When γ-phosphorus(V) nitride is calculated with r²SCAN, the largest longitudinal e is 0.75 C/m², the largest longitudinal d is 4.1 pC/N, the largest shear d is 8.2 pC/N, the size of hydrostatic d is 3.7 pC/N, the largest longitudinal g is 47.9 mV m/N and the largest thickness coupling k2 is 3.1 %. When triclinic disodium tetratellurite [P-1] is calculated with r²SCAN, the hole mass (at 3° from [1−10]) is 1.6 m_e, the hole mass (at 11° from [110]) is 5.8 m_e and the hole mass (at 9° from the normal to the ab plane) is 24 m_e. When the (101) surface of chalcopyrite AgAlS2 [I-42d] (ending in S over Al, from the bulk band edges) is calculated with r²SCAN, the surface ionization energy is 6.45 eV. We ran r²SCAN on the (13-40) facet of hexagonal thallous arsenate [P6_3] (top layer half a layer of Tl2O2, then 2 Tl, AsO3, half a layer of Tl2O2 and 2 Tl, from the bulk band edges) and found that its surface electron affinity is 2.66 eV. We ran r2SCAN+SOC on p-type carriers in monoclinic silver zinc phosphate [P2_1/c] (remark: The holes are so heavy that they may hop rather than move in bands, which the calculation assumes) and found that its highest power factor over relaxation time (300 K) is 11 ×10¹⁰ W/(m K² s), its highest power factor over relaxation time (600 K) is 13 ×10¹⁰ W/(m K² s) and its highest power factor over relaxation time (900 K) is 13 ×10¹⁰ W/(m K² s). We ran r²SCAN on tetragonal NiHf2N2 (nickel hafnium nitride) [I4/mmm] and found that its computed band gap is 0.00 eV. We ran HISS on orthorhombic Cs2KRbSeS [I2_12_12_1] and found that its mean electron mass is 0.36 electron masses. We ran r2SCAN+rVV10 on Lu6IrBr10 [P-1] and found that its energy above hull is 25 meV/atom, its cohesive energy is 4.68 eV/atom, its density is 6.79 g/cm³ and its formation energy with spin-orbit coupling is -1.738 eV/atom.